- barium copper phosphide (BaCuP) in P63/mmc, no. 194: DFT-r2SCAN magnetic moment 0.00 μB per formula unit
- W-Fe compound W6Fe7 in R-3m, no. 166: DFT-r2SCAN magnetic moment 0.00 μB/formula unit
- zinc metagermanate ilmenite: DFT-r2SCAN magnetic moment 0.00 μB/formula unit
- manganese cobalt germanide (MnCoGe) in P63/mmc, no. 194: DFT-HSE06 total magnetic moment 4.48 μB/formula unit
- Hf4Al4C7 in P-3m1: DFT-r2SCAN magnetic moment 0.00 μB per formula unit
- Er-Ni-Sn compound ErNiSn4 in Cmmm, no. 65: DFT-r2SCAN (remark: 4f moments left out) total spin moment per formula unit 0.00 μB
- Cs4CrSe3S in Cm, no. 8: DFT-PBEsol (remark: another spin order may be lower) magnetic moment 2.00 μB/formula unit
- lithium iron iodide (Li2FeI4) in Pnma, no. 62: r²SCAN+rVV10 net magnetic moment 0.00 μB per formula unit